DFT results

formula	space group	method	result
half-Heusler YAuSn	F4̄3m, No. 216	PBEsol	cell volume V (12 atoms) 292.1 Å³
Sr2NH	R-3m	SevenNet-0+D3(BJ) (machine-learned potential)	unit cell volume (hexagonal axes) 229.2 Å³; number of atoms in the cell 12; volume per atom 19.10 Å³
Os₂ZrAl	Fm3̄m, No. 225	PBE	cell volume 253.1 Å³; number of atoms in the cell 16
Nb₅NiAl₂	I4/mcm, No. 140	PBEsol	cell volume (32 atoms) 519.4 Å³
simple cubic germanium	-	revPBE	unit-cell volume (1 atom) 20.23 Å³
Sr₂ZrRuO₆	I4/m, No. 87	MACE-MPA-0 (machine-learned potential)	unit cell volume 269.6 Å³; number of formula units Z 2
CsKCl₂	R3̄m, No. 166	SevenNet-0+D3(BJ) (machine-learned potential)	conventional cell volume (hexagonal axes) 435.5 Å³; number of formula units Z 3
CsNaLiP	R3m	HSE06	unit cell volume (hexagonal axes, Z = 3) 367.5 Å³
SiClF2	P-1	r2SCAN+rVV10	unit-cell volume (Z = 4) 303.7 Å³
ZrSi₃C₄	P4̄m2, No. 115	SevenNet-0 (machine-learned potential)	unit cell volume (8 atoms) 94.75 Å³
titania	Pbcn, No. 60	HSE06	unit cell volume 244.8 Å³; number of formula units Z 8
BaSr₄N₂O₂	C2/m, No. 12	HSE06	unit cell volume 390.7 Å³; number of atoms in the cell 18